Calculated properties

| Formula | Symmetry | Functional | Result |
|---|---|---|---|
| NaAlS2 | #5 | LDA | cell volume 491.6 Å³; number of atoms in the cell 16; volume per atom 30.72 Å³ |
| UOTe | P4/nmm | r²SCAN | cell volume (Z = 2) 124.3 Å³ |
| KLiMg3O4 | Cm | GGA-PBEsol | cell volume (Z = 2) 221.7 Å³; volume per atom 12.32 Å³ |
| Mg2LuAg | F-43m | HSE | cell volume 349.5 Å³; number of formula units Z 4 |
| Mg6Bi2PN | #225 | r²SCAN | cell volume (Z = 4) 797.6 Å³ |
| GaInAsSb | #160 | GGA-PBEsol | cell volume (hexagonal axes) 340.8 Å³; number of formula units Z 3 |
| pyrochlore Ca2Ir2O7 | - | r²SCAN | cell volume (Z = 8) 1058 Å³ |
| FeCo2Ni4Au | #25 | GGA-PBEsol | cell volume 90.56 Å³; number of atoms in the cell 8 |